DFT-PBEsol run on MgPbF6 (space group R-3), on the lattice of CdPbF6 finished: lowest optical phonon at the zone centre (negative if imaginary) = 66.05 cm⁻¹, mean electronic relative permittivity = 2.269, long-wavelength refractive index (mean over directions) = 1.506, birefringence (extraordinary less ordinary index) = 0.016
DFT-HSE06 run on HfPtNiGa (space group F-43m) finished: lowest optical phonon at the zone centre (negative if imaginary) = 45.54 cm⁻¹
DFT-PBEsol run on NaYOsH6 (space group F-43m), at 4 GPa finished: lowest optical phonon at the zone centre (negative if imaginary) = 174.0 cm⁻¹, mean electronic relative permittivity = 5.520, long-wavelength refractive index (mean over directions) = 2.349, birefringence (extraordinary less ordinary index) = 0.000
DFT-PBEsol run on GaAl2N3 (space group P63mc) finished: lowest optical phonon at the zone centre (negative if imaginary) = 87.91 cm⁻¹, mean lattice thermal conductivity at 300 K = 149.8 W/(m K), lattice thermal conductivity across the c axis at 300 K = 180.7 W/(m K), lattice thermal conductivity along the c axis at 300 K = 87.82 W/(m K), mean lattice thermal conductivity at 300 K with a single isotope of each element = 156.9 W/(m K)
PBEsol+D3(BJ)-ATM+SOC run on BaMgOPo (space group P63mc) finished: lowest optical phonon at the zone centre (negative if imaginary) = 41.97 cm⁻¹
DFT-r2SCAN run on TiMoNiAl (space group F-43m) finished: lowest optical phonon at the zone centre (negative if imaginary) = 186.2 cm⁻¹
DFT-r2SCAN run on Fr2Ga2Sb2O (space group C2/m) finished: lowest optical phonon at the zone centre (negative if imaginary) = 36.06 cm⁻¹
DFT-r2SCAN run on ordered Mg0.2Zn0.8Te (space group I-4m2) finished: lowest optical phonon at the zone centre (negative if imaginary) = 38.63 cm⁻¹, mean electronic relative permittivity = 7.162, long-wavelength refractive index (mean over directions) = 2.676
DFT-PBEsol run on Al2NP (space group Pmc21), at 8 GPa finished: lowest optical phonon at the zone centre (negative if imaginary) = 116.0 cm⁻¹, mean lattice thermal conductivity at 300 K = 50.15 W/(m K), mean lattice thermal conductivity at 300 K with a single isotope of each element = 50.16 W/(m K)
DFT-PBEsol run on Bi2Sb4O8S (space group P-1) finished: lowest optical phonon at the zone centre (negative if imaginary) = 58.16 cm⁻¹
DFT-r2SCAN run on Mg2HfO4 (space group Pbam) finished: lowest optical phonon at the zone centre (negative if imaginary) = 75.56 cm⁻¹, mean lattice thermal conductivity at 300 K = 6.346 W/(m K), mean lattice thermal conductivity at 300 K with a single isotope of each element = 6.389 W/(m K)
DFT-r2SCAN run on HfZrHgIn (space group I4/mmm), at 15 GPa finished: lowest optical phonon at the zone centre (negative if imaginary) = 93.89 cm⁻¹
PET-MAD-S 1.6 (machine-learned potential) run on ordered InAs0.8Sb0.2 (space group R3m), +1.5% uniaxial strain along [11-20] finished: lowest optical phonon at the zone centre (negative if imaginary) = 28.69 cm⁻¹
PET-OMat-S (machine-learned potential) run on RbAg2AuS2 (space group C2/m) finished: lowest optical phonon at the zone centre (negative if imaginary) = 32.30 cm⁻¹
HSE12s run on ZrNi2Si2 (space group I4/mmm), -2.25% biaxial strain in the (110) plane finished: lowest optical phonon at the zone centre (negative if imaginary) = 168.0 cm⁻¹
DFT-PBEsol run on OsSi4P4 (space group P1), +3% uniaxial strain along [010], other dimensions held finished: lowest optical phonon at the zone centre (negative if imaginary) = 173.7 cm⁻¹, mean electronic relative permittivity = 15.26, long-wavelength refractive index (mean over directions) = 3.907
SevenNet-0 (machine-learned potential) run on TaRu5Si4 (space group P4/mmm), -1.5% biaxial strain in the (110) plane finished: lowest optical phonon at the zone centre (negative if imaginary) = 45.86 cm⁻¹
DFT-PBEsol run on BeCd3Te4 (space group I-42m) finished: lowest optical phonon at the zone centre (negative if imaginary) = 39.98 cm⁻¹
PET-OMat-S (machine-learned potential) run on MgSbS2Br (space group C2/m) finished: lowest optical phonon at the zone centre (negative if imaginary) = 40.27 cm⁻¹
rVV10 run on ordered SnS0.2Se1.8 (space group P3m1) finished: lowest optical phonon at the zone centre (negative if imaginary) = 13.49 cm⁻¹
DFT-PBEsol run on Na5Ge2 (space group R-3m) finished: lowest optical phonon at the zone centre (negative if imaginary) = 55.57 cm⁻¹
DFT-PBEsol run on Si4GeC3 (space group P-43m), +1.6% biaxial strain in the (001) plane, other dimensions held finished: lowest optical phonon at the zone centre (negative if imaginary) = 197.9 cm⁻¹
DFT-PBEsol run on SrCu2Te2 (space group P-3m1) finished: lowest optical phonon at the zone centre (negative if imaginary) = 27.17 cm⁻¹
DFT-r2SCAN run on Sr2HgO2Cl2 (space group C2/m), -0.5% biaxial strain in the (001) plane finished: lowest optical phonon at the zone centre (negative if imaginary) = 39.93 cm⁻¹, mean electronic relative permittivity = 3.334, long-wavelength refractive index (mean over directions) = 1.826